compound & space group & theory & remark & result \\
\hline
Al$_{3}$Ga$_{2}$P$_{3}$As$_{2}$ & #8 & PBE & - & unit cell volume 438.1 Å³; number of formula units Z 2; volume per atom 21.91 Å³ \\
LaYSc2O8 & Cm & SevenNet-0 (machine-learned potential) & - & unit cell volume 303.7 Å³; number of formula units Z 2 \\
NaYSn$_{2}$O$_{6}$ & #123 & SevenNet-l3i5 (machine-learned potential) & - & unit cell volume (10 atoms) 132.3 Å³; volume per atom 13.23 Å³ \\
Sc$_{6}$Se$_{5}$S & #189 & r2SCAN-L & - & unit cell volume (12 atoms) 242.1 Å³; volume per atom 20.17 Å³ \\
Li$_{4}$BaS$_{3}$ & #121 & r2SCANh & - & unit cell volume (16 atoms) 340.8 Å³ \\
La$_{5}$P$_{4}$Sb & #12 & PBEsol & - & unit cell volume 559.6 Å³; number of formula units Z 2; volume per atom 27.98 Å³ \\
L12 NiPt3 & Pm-3m & LDA & - & unit cell volume (Z = 1) 55.05 Å³ \\
HO & #92 & LDA & - & unit cell volume (16 atoms) 100.9 Å³ \\
RhZn$_{2}$Al & #225 & r2SCAN & - & unit cell volume 219.7 Å³; number of formula units Z 4 \\
KPdI$_{3}$ & #10 & r2SCAN+rVV10 & - & unit cell volume 409.6 Å³; number of atoms in the cell 10 \\
AuCrGeS$_{3}$ & #63 & r2SCAN & - & unit cell volume (Z = 4) 460.1 Å³ \\
cubic Ca$_{3}$PCl$_{3}$ & - & mBEEF & - & unit cell volume 188.8 Å³; number of atoms in the cell 7 \\
SnZnGe2O6 & R3 & rev-vdW-DF2 & - & unit cell volume (hexagonal axes) 412.9 Å³; number of formula units Z 3 \\
IrZn$_{7}$ & #225 & HSE06 & - & unit cell volume (32 atoms) 455.5 Å³ \\
CO$_{2}$ & #166 & rVV10 & doubtful: two programs disagree under rVV10 & unit cell volume (hexagonal axes) 126.6 Å³; number of atoms in the cell 9 \\
InAlB2P4 & Pmm2 & PET-OMat-S (machine-learned potential) & - & unit cell volume (8 atoms) 135.9 Å³ \\
Ba$_{3}$SrMg$_{2}$Si$_{4}$O$_{14}$ & #8 & r2SCAN & - & unit cell volume 713.8 Å³; number of formula units Z 2 \\
La4SnSe3 & I4/mmm & PBEsol & - & unit cell volume 464.6 Å³; number of formula units Z 2; volume per atom 29.03 Å³ \\
Sr$_{3}$PCl$_{3}$ & #221 & r2SCAN & - & unit cell volume 218.9 Å³; number of atoms in the cell 7 \\
CdIn$_{2}$SiN$_{4}$ & #121 & r2SCAN & - & unit cell volume (Z = 2) 217.6 Å³ \\
MgZrGa$_{2}$ & #123 & vdW-DF-C09 & - & unit cell volume 71.23 Å³; number of atoms in the cell 4; volume per atom 17.81 Å³ \\
In$_{5}$AlN$_{3}$P$_{3}$ & #156 & TM & - & unit cell volume (12 atoms) 231.0 Å³ \\
Hf2NbTe2 & I4/mmm & vdW-DF3-opt2 & - & unit cell volume 236.2 Å³; number of formula units Z 2; volume per atom 23.62 Å³ \\
MgZn$_{2}$O$_{3}$ & #164 & SevenNet-l3i5 (machine-learned potential) & - & unit cell volume (Z = 1) 60.02 Å³; volume per atom 10.00 Å³ \\